DFT results

According to PET-MAD-S 1.6 (machine-learned potential), InGa4AsSb4 in Cm has a volume of the unit cell of 574.2 Å³ and a number of formula units Z of 2.

According to DFT-PBEsol, Sr4MgZnSb4 in Cm has a volume of the unit cell of 643.0 Å³ and a number of formula units Z of 2.